Computed values

SrGaO2Cl in C2/m / DFT-r2SCAN / mean atomic volume 17.8 A^3/atom
MgAlInSiO6 in R3 / DFT-r2SCAN / mean atomic volume 9.6 A^3/atom
CuZn(110)/BaO-terminated barium titanate (001) (cubic perovskite type) / r2SCAN+rVV10 (remark: this method failed a lab check: a work of adhesion's change between two substrates) / reversible work per unit area to separate the interface into two free surfaces 0.66 J/m2 / min(W_sep, 2γ_metal) 0.66 J/m2 / Young–Dupré contact angle 126 °
antifluorite Mg2Sn in Fm-3m / HSE06 with spin–orbit coupling / carrier concentration n = p in the undoped material at 300 K 4.7e+18 per cm³ / carrier concentration n = p in the undoped material at 600 K 2e+19 per cm³ / carrier concentration n = p in the undoped material at 900 K 4.6e+19 per cm³
CsBiZnTe3 in Cmcm / r2SCAN shifted to the HSE06 gap with spin–orbit coupling / static refractive index n(0) 3.61 / ε∞ 13.0 / n(589 nm) 3.30 / Δn (long-wavelength limit) 1.311 / optical birefringence at 589 nm 1.428 / direct absorption edge (α = 1 μm⁻¹) 0.75 eV
BaAu4SnSb2 in P4/mmm / r2SCAN+rVV10 / CIE L* 82 / redness (a*) 1 / b* coordinate in CIELAB colour space 0.00 / CIELAB chroma 1
LaFe4P12 in Im-3 / DFT-r2SCAN / mean atoms-in-molecules (AIM) basin volume for La 17.9 Å³ / mean atoms-in-molecules (AIM) basin volume for Fe 10.1 Å³ / mean atoms-in-molecules (AIM) basin volume for P 15.0 Å³
Sr4Hf3ZrO12 in P-1, #2, hole carriers / r2SCAN with spin–orbit coupling / thermoelectric power (TEP) at 900 K with doping of 1e+18 per cubic centimetre 902 μV K⁻¹ / thermoelectric power (TEP) at 900 K with doping of 1e+19 per cubic centimetre 703 μV K⁻¹ / thermoelectric power (TEP) at 900 K with doping of 1e+20 per cubic centimetre 505 μV K⁻¹ / thermoelectric power (TEP) at 900 K with doping of 1e+21 per cubic centimetre 307 μV K⁻¹
AgGaGeS4 in I-4 / DFT-r2SCAN / max. polar LO freq. 411 cm⁻¹
TiRu3P2 in Pmc21 / DFT-r2SCAN / mean atomic volume 13.4 A^3/atom
potassium antimonide (0001) [P63/mmc]/silicon(110) [Fd-3m] interface, lattice match 3 / r2SCAN+rVV10 with HSE06 band edges / valence band lineup (film measured from the substrate) -0.0592 eV / conduction band lineup (film measured from the substrate) -0.306 eV
Y6Mg23Ru in Fm-3m / DFT-r2SCAN / stiffness matrix element C11 56.1 GPa / stiffness matrix element C12 36.3 GPa / stiffness matrix element C44 33.6 GPa
Bi4GeTe7 in P-3m1, #164 / DFT-HSE06 / unit cell dimension a 4.361 angstrom / lattice parameter c 25.281 angstrom [expt.: a = 4.352, c = 23.925 Å (hexagonal)]
Ba2SnSbAs in P21/m / r2SCAN with spin–orbit coupling (remark: The undoped crystal's own electrons and holes change the coefficient by 10 μV/K or more up to 10¹⁹ per cm³ at 300 K, up to 10²⁰ at 600 K and up to 10²⁰ at 900 K, and the second set's often at heavier doping and lower temperature too. Those values, of which some even have their sign reversed, hang on the gap, and on giving electrons and holes the same relaxation time. r2SCAN usually makes a gap too narrow. HSE06 gives these bands a gap of 0.28 eV) / intrinsic Seebeck coefficient at 300 K -131 μV K⁻¹ / intrinsic Seebeck coefficient at 600 K -107 μV K⁻¹ / intrinsic Seebeck coefficient at 900 K -105 μV K⁻¹
C15 LaNi2, manganese dissolved at low concentration / DFT-r2SCAN (remark: it replaces La; with a chemical potential of -0.23 eV for the replaced atom) / E_sol relative to the pure solute element 0.00 eV
Cd2PdCl8 in C2/m, #12 / DFT-HSE06 / computed Eg 2.25 eV
Fe4CoNiPd2Al8 in I4/mmm, #139 / DFT-r2SCAN / heat of formation -0.48 eV per atom
ZrTi2SeS5 in Cm / OFR2 / directionally averaged hole effective mass (harmonic mean) 0.273 m_e
Ba4CaLa3Te8 in R-3m, #166 / r2SCAN+rVV10 (remark: metallic, and in good metals electrons carry most of the heat) / B/G ratio 1.84 / longitudinal speed of sound 3.64 km/s / shear wave velocity 2.04 km/s / average elastic wave velocity vm 2.27 km/s / θD 202 K / minimum lattice contribution to the thermal conductivity 0.38 W/mK
CsBa2Pd2Si15 in R3, #146, gap: HSE06, wavelength: 365, period: 100, width: 30, height: 150 / r2SCAN, with independent particles / n (film, λ = 365 nm) 3.51 / k_film(365 nm) 2.58
Li4PbNiO6 in C2, #5 / r2SCAN+U / energy spacing of the two uppermost valence bands 0.04 eV
russellite bismuth tungstate / DFT-r2SCAN / position of the strongest infrared absorption band 700 cm⁻¹ / IIR of the strongest band 1458 km/mol / total intensity of the IR-active modes 12630 km/mol / max. polar LO freq. 985 cm⁻¹
AgMg2AlTe4 in I-42m, Be on Al's site, in the growth that favours it most / r2SCAN+rVV10 with HSE06 band edges / defect formation energy at mid-gap 0.18 eV
barytocalcite barium calcium carbonate, La_Ca defect, in the growth that favours it most / r2SCAN with HSE06 band edges (remark: further charges may be stable) / defect formation energy at mid-gap 1.02 eV
CaFeGe2O6 in P21/c, #14 / r2SCAN+U / conduction-band density-of-states effective mass 0.40 m_e / CB effective density of states at 300 K 6.3e+18 per cm³ / ΔE to next CB (same spin) 1.37 eV / mh 44 m_e / hole density-of-states effective mass 17 m_e / 300 K effective density of valence-band states NV 1.7e+21 per cm³
La3LuTe2SeS in Pm, #6 / DFT (LDA) / electronic density of states near the Fermi level (within about 0.2 eV) 0.420 states/eV per atom
amorphous Se46Ge25Ga19Te10 / r2SCAN with HSE06's shift (remark: a learned potential made the glass; this method failed a lab check: Tauc gap, between like materials) / computed Tauc gap energy ET 1.149 eV
La3Cu in Imm2, #44, (100) surface plane, 3.6 Å film / DFT-r2SCAN / mean distance to the closest neighbouring atom 2.950 angstrom / z_max − z_min of the slab's atomic positions 1.883 angstrom / shortest interatomic contact 2.882 angstrom
Y3ReB7 in Cmcm / DFT-r2SCAN / DOS at EF with SOC 0.30 per eV per atom
Sr2CaMg in P4mm, #99 / DFT-r2SCAN / Mg quadrupolar coupling magnitude 0.642 MHz / highest NQR transition frequency for Mg 0.193 MHz
LiScMo2O8 in P-3m1, #164 / DFT-r2SCAN / conduction-band density-of-states effective mass 6.6 m_e / CB effective density of states at 300 K 4.2e+20 per cm³ / energy difference between the first and second conduction bands 0.00 eV / mh 3.3 m_e / hole density-of-states effective mass 12 m_e / 300 K effective density of valence-band states NV 1.1e+21 per cm³
YCo2Si2 in I4/mmm / DFT-PBEsol / bulk elastic modulus 160 GPa